DFT results

Within r2SCAN, a substitutional cadmium impurity at the aluminum site (CdAl) (next to 8 Al, 2 Nb, 1 Ta and 1 W) in TaNbWAl9 (space group Fmm2) (substituted fraction x = 1/27) is found to have a lattice constant a of 5.422 Å, a lattice constant b of 8.458 Å, a lattice constant c of 16.27 Å, a mean distance from the doped site to its 12 nearest neighbours of 2.842 Å and a change in volume per atom of 0.973 %.
A substitutional lithium impurity at the copper site (LiCu) in CuAu-ordered copper indium sulfide (space group P-4m2) (substituted fraction x = 1/8) was studied in SOGGA, where its theoretical gap between filled and empty levels equals 0.103 eV.